formula; symmetry; method; result
Co₂Al; I4/mcm, #140; PBEsol; conventional cell volume (12 atoms) 141.1 Å³
AsTeO₄Br; P-1, #2; r²SCAN+rVV10; "conventional cell volume 236.0 Å³; number of atoms in the cell 14"